When monoclinic Ag3Cu4 (space group C2/m) is calculated with r²SCAN, the atomic volume is 14.0 Å3/atom.